First-principles data

Fe₄InGa (P3̄m1), superlattice with a 1 + 1 repeat by PBEsol+SOC -> density of states within about 0.4 eV of the Fermi level 0.566 states/eV per atom, largest spin moment on one atom 2.267 μB, largest orbital moment on one atom, in size 0.053 μB
Ni₆In₂C (Fm3̄m) by HISS -> density of states within about 0.4 eV of the Fermi level 0.337 states/eV per atom
Ba₆Bi₃N₂ (I4/mmm), [110] axis strained uniaxially by +2% by r²SCAN -> density of states within about 0.4 eV of the Fermi level 1.190 states/eV per atom, energy relative to the unstrained cell 2.074 meV/atom, uniaxial stress, positive in tension 0.745 GPa
CoPdNiSi₆ (P3m1) by vdW-DF2 (remark: doubtful) -> density of states within about 0.4 eV of the Fermi level 0.216 states/eV per atom
TiRh (Cmmm) by optB88-vdW -> density of states within about 0.4 eV of the Fermi level 1.038 states/eV per atom
Nb₆Mo₅Pt (C2/m), neutral Mo_Nb center (next to 6 Mo, 6 Nb and 2 Pt), cell size N_atoms = 24 by GGA-PBEsol -> density of states within about 0.4 eV of the Fermi level 0.627 states/eV per atom
Yb₃Pd₄ (R3̄), neutral V_Pd center (site 1 of 3), cell size N_atoms = 28 by HSE (remark: doubtful: the average over energy may be far from the value at the Fermi level itself, and can even change the other way) -> density of states within about 0.4 eV of the Fermi level 0.564 states/eV per atom
RhCu2Zn5 (C2/m), neutral Rh vacancy, 32-atom cell by r2SCAN+D3(BJ)+SOC -> density of states within about 0.4 eV of the Fermi level 0.269 states/eV per atom
Ti4Sn2CP (P-3m1), Si substituting for C, 1 in 4 by TM -> density of states within about 0.4 eV of the Fermi level 0.634 states/eV per atom
WPO₅ (C2/c), S_P center, site fraction 1/4 by r2SCAN+SOC -> density of states within about 0.4 eV of the Fermi level 0.388 states/eV per atom
TaNb₂MoCo₈ (P3m1) by HISS (remark: doubtful: the cell isn't fully relaxed) -> density of states within about 0.4 eV of the Fermi level 0.516 states/eV per atom, spin polarisation near the Fermi level -15.27 %, largest spin moment on one atom 2.153 μB
Sr₃Zn₆Ga₃PbGe₂ (Fmm2) by DFT-LDA -> density of states within about 0.4 eV of the Fermi level 0.261 states/eV per atom
Ru6Al4SiGe (C2/m), +0.5% uniaxial strain along [100] by GGA-PBEsol -> density of states within about 0.4 eV of the Fermi level 0.567 states/eV per atom, energy relative to the unstrained cell 0.316 meV/atom, uniaxial stress, positive in tension 1.593 GPa
Ge14Sb2Se19 (P1), middle pair by rVV10 -> density of states within about 0.4 eV of the Fermi level 0.449 states/eV per atom
WHfS4 (C2/m) by rSCAN -> density of states within about 0.4 eV of the Fermi level 0.484 states/eV per atom
YLuBiO₂ (Cmme), superlattice with a 2 + 2 repeat by GGA-PBEsol -> density of states within about 0.4 eV of the Fermi level 0.093 states/eV per atom
Ca₂Pt₄ZnSi₃ (P4̄m2), neutral V_Pt center (site 1 of 3), cell size N_atoms = 40 by r2SCAN+SOC -> density of states within about 0.4 eV of the Fermi level 0.455 states/eV per atom
CoAg (P3̄m1) by WC -> density of states within about 0.4 eV of the Fermi level 0.926 states/eV per atom, spin polarisation near the Fermi level -66.32 %, largest spin moment on one atom 1.810 μB
La₂RuPt₃P₄ (P4̄m2) by HSE -> density of states within about 0.4 eV of the Fermi level 0.305 states/eV per atom
SnGe (Cm) by HSE -> density of states within about 0.4 eV of the Fermi level 0.044 states/eV per atom
rutile vanadium(IV) oxide (P4₂/mnm), up-down-up-down spin configuration by r²SCAN -> density of states within about 0.4 eV of the Fermi level 0.598 states/eV per atom
rock-salt zirconium(IV) carbide (Fm3̄m) by rev-vdW-DF2 -> density of states within about 0.4 eV of the Fermi level 0.163 states/eV per atom, shear modulus (Hill average) 168.9 GPa, Young's modulus (Hill average) 408.7 GPa, elastic constant C11 490.2 GPa, elastic constant C12 107.2 GPa, elastic constant C44 155.3 GPa [measured: shear modulus 163.5 GPa (isotropic average), Young's modulus 402 GPa, C11 470 GPa (rock salt (B1)), C12 98.7 GPa (rock salt, single crystal), C44 159.3 GPa (cubic, single crystal, 298 K)]
RhNiP (P4/nmm), Au_Ni center, site fraction 1/8 by HSE -> density of states within about 0.4 eV of the Fermi level 0.166 states/eV per atom
ZrV4Mo (F-43m), Cr substituting for V, 1 in 16 by optB86b-vdW -> density of states within about 0.4 eV of the Fermi level 1.248 states/eV per atom